1. La2Cu3AgSn4 (space group P-4m2), 119Sn Mössbauer spectrum: r2SCAN meta-GGA average Mössbauer isomer shift (IS) referenced to CaSnO3 or SnO2 1.85 mm/s
2. skutterudite Ir2S3Sn3, Mössbauer hyperfine parameters of 119Sn: r2SCAN meta-GGA average Mössbauer isomer shift (IS) referenced to CaSnO3 or SnO2 2.07 mm/s
3. Ca2Cu2Sn3 (space group C2/m, monoclinic), Mössbauer hyperfine parameters of 119Sn: r2SCAN meta-GGA average Mössbauer isomer shift (IS) referenced to CaSnO3 or SnO2 2.10 mm/s
4. RhSn3Sr (space group I4mm, tetragonal), Mössbauer hyperfine parameters of 119Sn: r2SCAN meta-GGA average Mössbauer isomer shift (IS) referenced to CaSnO3 or SnO2 2.14 mm/s
5. RbSnO(AsO4) (space group Pna21), 119Sn Mössbauer spectrum: r2SCAN meta-GGA average Mössbauer isomer shift (IS) referenced to CaSnO3 or SnO2 0.06 mm/s
6. Ag4Sn4Sr3 (space group Immm, orthorhombic), Mössbauer hyperfine parameters of 119Sn: r2SCAN meta-GGA average Mössbauer isomer shift (IS) referenced to CaSnO3 or SnO2 1.93 mm/s
7. Ba3In2Sn4 (space group C2/m), 119Sn Mössbauer spectrum: r2SCAN meta-GGA average Mössbauer isomer shift (IS) referenced to CaSnO3 or SnO2 2.10 mm/s